Calculated properties

formula & space group & method & result \\
\hline
AlRbS₂ & No. 15 & TPSS & cell volume V (16 atoms) 483.2 Å³ \\
HgCd₂Se₃ & No. 8 & Stillinger-Weber (force field) & cell volume V 334.0 Å³; number of formula units Z 2 \\
Sc3IrC4 & Immm & DFT (LDA) & cell volume V 178.4 Å³; number of formula units Z 2; volume per atom 11.15 Å³ \\
Pb3SnO & Pm-3m & MACE-MPA-0 (machine-learned potential) & cell volume V (Z = 1) 130.4 Å³; volume per atom 26.09 Å³ \\
InFe₅ & No. 164 & DFT (PBEsol) & cell volume V 74.92 Å³; number of formula units Z 1 \\
tetragonal diiron arsenide & No. 129 & PET-OMat-S (machine-learned potential) & cell volume V (Z = 2) 80.19 Å³; volume per atom 13.37 Å³ \\
AlCs₆Sb₃ & No. 11 & r2SCAN+rVV10 & cell volume V (Z = 2) 870.6 Å³ \\
Sn₂Bi₂Au₃Pt & No. 156 & SevenNet-l3i5 (machine-learned potential) & cell volume V 195.9 Å³; number of atoms in the cell 8 \\
B5N2P2As & I-4m2 & GFN1-xTB (tight binding) & cell volume V (20 atoms) 194.9 Å³ \\
SrZrO3 & Pnma & LAK & cell volume V (20 atoms) 284.2 Å³ \\
cadmium thioindate & No. 227 & DFT (r2SCAN) & cell volume V 1299 Å³; number of atoms in the cell 56; volume per atom 23.20 Å³ \\
S & P3121 & r2SCAN+rVV10 & cell volume V (9 atoms) 214.2 Å³ \\
ZnCo2O4 & Fd-3m & HSE06+D3 & cell volume V (56 atoms) 513.0 Å³; volume per atom 9.160 Å³ \\
AlGaInP₃ & No. 44 & PET-OMat-S (machine-learned potential) & cell volume V 271.1 Å³; number of atoms in the cell 12 \\
Au₂In₃Sb₅ & No. 12 & DFT (PBEsol) & cell volume V 509.6 Å³; number of formula units Z 2 \\
GaInSbCl & No. 156 & rev-vdW-DF2 & cell volume V (8 atoms) 239.6 Å³ \\